DFT results

| Formula | Space group | Method | Remark | Energy of mixing from LiF and LiH in the Fm-3m structure [meV/atom] |
|---|---|---|---|---|
| monoclinic Li2HF | C2/m, No. 12 | optB88-vdW | doubtful: it includes the strain energy of another functional's geometry | 19.18 |